First-principles data

optB88-vdW run on SrCaMgN6C6O6 (R3) (remark: doubtful) finished: electron band mass = 2.26 m_e
r²SCAN run on Pr2(CN2)3 (C2/m) finished: electron band mass = 0.80 m_e
r2SCAN+U run on FeCm3O6 (Cmc21) finished: electron band mass = 30.00 m_e
r2SCAN+rVV10 run on C14H8Cl2N2O (P-1) finished: electron band mass = 4.40 m_e
r2SCAN+rVV10 run on CsInS2 (C2/c) finished: electron band mass = 0.32 m_e
r2SCAN+rVV10 run on Cs2AuBr (P4/mmm) finished: electron band mass = 0.41 m_e